Calculated properties

We ran r2SCAN on Au2Zn2Sb (I4/mmm, No. 139) and found that its density of states at the Fermi level with spin-orbit coupling is 0.33 per eV per atom.

When PdAu2Zn5 (I4/mmm, No. 139) is calculated with r2SCAN, the density of states at the Fermi level with spin-orbit coupling is 0.21 per eV per atom.

When La2RhIr3Si4 (P-4m2) is calculated with r2SCAN, the density of states at the Fermi level with spin-orbit coupling is 0.48 per eV per atom and the atomization energy per atom with SOC is 6.18 eV per atom.

When Sr6Ir2In (Immm, No. 71) is calculated with r2SCAN, the density of states at the Fermi level with spin-orbit coupling is 0.51 per eV per atom.

When Th4BTe2Se (P2/m, No. 10) is calculated with r²SCAN+rVV10, the density of states at the Fermi level with spin-orbit coupling is 0.61 per eV per atom.

We ran r2SCAN on AuZn8 (I4/mmm) and found that its density of states at the Fermi level with spin-orbit coupling is 0.30 per eV per atom.

When Mg2Ir5PtB2 (P4/mbm, No. 127) is calculated with r2SCAN, the density of states at the Fermi level with spin-orbit coupling is 0.53 per eV per atom and the atomization energy per atom with SOC is 5.66 eV per atom.

We ran r2SCAN on LaAgSn2 (Cmcm, No. 63) and found that its density of states at the Fermi level with spin-orbit coupling is 0.39 per eV per atom.

We ran r2SCAN on SrCaPt2Ga4 (Amm2, No. 38) and found that its density of states at the Fermi level with spin-orbit coupling is 0.40 per eV per atom.

When AgCuSbTe3 (P2_1/m, No. 11) is calculated with r²SCAN+rVV10, the density of states at the Fermi level with spin-orbit coupling is 0.42 per eV per atom.

We ran r2SCAN on Y4Ir2InGe4 (C2/m, No. 12) and found that its density of states at the Fermi level with spin-orbit coupling is 0.51 per eV per atom.

We ran r2SCAN on PtAuZn2 (Pmmm, No. 47) and found that its density of states at the Fermi level with spin-orbit coupling is 0.25 per eV per atom.

We ran r2SCAN on Nb2CoIr9 (P4/mmm, No. 123) and found that its density of states at the Fermi level with spin-orbit coupling is 0.63 per eV per atom and its atomization energy per atom with SOC is 6.65 eV per atom.

When EuOs4B4 (P42/n) is calculated with r2SCAN, the density of states at the Fermi level with spin-orbit coupling is 0.63 per eV per atom.

We ran r2SCAN on Hf2ZrNiPd3As4 (Pm, No. 6) and found that its density of states at the Fermi level with spin-orbit coupling is 0.09 per eV per atom.

We ran r2SCAN on KMnUS3 (Cmcm) and found that its density of states at the Fermi level with spin-orbit coupling is 0.22 per eV per atom.

When PtIr2Te6 (C2/m) is calculated with r²SCAN+rVV10, the density of states at the Fermi level with spin-orbit coupling is 0.33 per eV per atom.

We ran r²SCAN+rVV10 on TaMoSe4 (P-6m2, No. 187) and found that its density of states at the Fermi level with spin-orbit coupling is 0.29 per eV per atom.

When Sr2CaPd6PtB2 (R-3m, No. 166) is calculated with r2SCAN, the density of states at the Fermi level with spin-orbit coupling is 0.16 per eV per atom.

When Hf2ZrGa (P4/mmm, No. 123) is calculated with r2SCAN, the density of states at the Fermi level with spin-orbit coupling is 0.76 per eV per atom.

We ran r2SCAN on Pd5PtAl2 (Pbam) and found that its density of states at the Fermi level with spin-orbit coupling is 0.71 per eV per atom.

When LaScAu4Al2 (R-3m, No. 166) is calculated with r2SCAN, the density of states at the Fermi level with spin-orbit coupling is 0.48 per eV per atom.

When Y2RuIrGa (Imm2, No. 44) is calculated with r2SCAN, the density of states at the Fermi level with spin-orbit coupling is 0.52 per eV per atom.

We ran r2SCAN on SnV4Se8 (C2/m) and found that its density of states at the Fermi level with spin-orbit coupling is 0.20 per eV per atom.